Simulation summary

Within r2SCAN, Na3RhF7 (#8) is found to have a mean Rh spin moment together with the spin it induces in its surroundings of 1 Bohr magnetons.
Within r2SCAN, RbRhF6 (#148) is found to have a mean Rh spin moment together with the spin it induces in its surroundings of 2 Bohr magnetons.
MoF3 (#167) was studied in r2SCAN+U, where its mean Mo spin moment together with the spin it induces in its surroundings equals 3 Bohr magnetons.
V3Cr2Al (#123) was studied in r2SCAN (remark: The state that began with all its spins parallel has lost its moments, and lies 26 meV per spin above this order in r2SCAN, which is far less than parallel spins do in the model. So its spins don't follow the model, and none of these values can be relied on), where its mean Cr spin moment together with the spin it induces in its surroundings equals 1.56 Bohr magnetons.
Within r2SCAN, Mn2TaO5 (Cmcm) is found to have a mean Mn spin moment together with the spin it induces in its surroundings of 4.49 Bohr magnetons.
Within r2SCAN+U, Li2CuBr4 (#12) is found to have a mean Cu spin moment together with the spin it induces in its surroundings of 1 Bohr magnetons.
Ti3NbS6 (R-3) was studied in r2SCAN, where its mean Nb spin moment together with the spin it induces in its surroundings equals 1.13 Bohr magnetons.
CdMnInCl5 (#15) was studied in r2SCAN+U+rVV10, where its mean Mn spin moment together with the spin it induces in its surroundings equals 5 Bohr magnetons.
Within r2SCAN, ScZrIn2 (Pmmm) is found to have a mean Sc spin moment together with the spin it induces in its surroundings of 0.82 Bohr magnetons.
Nd5Fe2B6 (#166) was studied in r2SCAN, where its mean Fe spin moment together with the spin it induces in its surroundings equals 1.24 Bohr magnetons.
Within r2SCAN, SrIr3Cu2 (#191) is found to have a mean Ir spin moment together with the spin it induces in its surroundings of 0.42 Bohr magnetons.
CaLaIrO6 (P-31c) was studied in r2SCAN, where its mean Ir spin moment together with the spin it induces in its surroundings equals 1.97 Bohr magnetons.
Mn3Cr2Ge3O12 garnet was studied in r2SCAN+U, where its mean Mn spin moment together with the spin it induces in its surroundings equals 5 Bohr magnetons and its mean Cr spin moment together with the spin it induces in its surroundings equals 3 Bohr magnetons.
LaMg2Co (#63) was studied in r2SCAN, where its mean Co spin moment together with the spin it induces in its surroundings equals 1.28 Bohr magnetons.
Within r2SCAN, TiNiGa (#194) is found to have a mean Ti spin moment together with the spin it induces in its surroundings of 0.53 Bohr magnetons.
LaBiMn2O6 (#26) was studied in r2SCAN+U, where its mean Mn spin moment together with the spin it induces in its surroundings equals 4 Bohr magnetons.
GdNbO4 (#15) was studied in r2SCAN, where its mean Gd spin moment together with the spin it induces in its surroundings equals 7 Bohr magnetons.
C14H8Mn2N2O10 (#14) was studied in r2SCAN+rVV10, where its mean Mn spin moment together with the spin it induces in its surroundings equals 5 Bohr magnetons.
Co2ZnGa2 (#127) was studied in r2SCAN, where its mean Co spin moment together with the spin it induces in its surroundings equals 0.88 Bohr magnetons.
Within r2SCAN+U, Ca2HfVO6 (#12) is found to have a mean V spin moment together with the spin it induces in its surroundings of 1 Bohr magnetons.
EuCu2SiS4 (#121) was studied in r2SCAN+U, where its mean Eu spin moment together with the spin it induces in its surroundings equals 6.99 Bohr magnetons.
Within r2SCAN+U+rVV10, NH4Co(HCO2)Cl2 (C2/c) is found to have a mean Co spin moment together with the spin it induces in its surroundings of 3 Bohr magnetons.
Within r2SCAN+rVV10, C6H4CuN6O2 (#11) is found to have a mean Cu spin moment together with the spin it induces in its surroundings of 1 Bohr magnetons.
Within r2SCAN, MnTiV2O6 (#1) is found to have a mean Mn spin moment together with the spin it induces in its surroundings of 4.84 Bohr magnetons.